Calculated properties

DFT (r2SCAN) predicts that Ru4TiBa10O20 in Fmm2, no. 42 has a hull distance of 3 meV atom⁻¹, a crystal binding energy relative to isolated atoms of 5.55 eV per atom, a DOS at EF of 0.24 per eV per atom, a bare Sommerfeld coefficient of 19.9 mJ/(mol K²) and a ρ of 6.64 g cm⁻³.
DFT (r2SCAN) predicts that Ag9Au2Sn in P4/mmm has a hull distance of 24 meV atom⁻¹, a crystal binding energy relative to isolated atoms of 3.02 eV per atom, a DOS at EF of 0.28 per eV per atom, a bare Sommerfeld coefficient of 7.8 mJ/(mol K²), a ρ of 11.52 g cm⁻³ and a ΔEf with SOC of -0.019 eV per atom.